First-principles data

* IrNi2AgO6 (space group R3), Se substituting for O (4-fold site), 1 in 24: GGA-PBEsol (remark: doubtful: a label or description may not fit the structure that was computed) average distance from the impurity site to the 4 nearest atoms 2.391 Å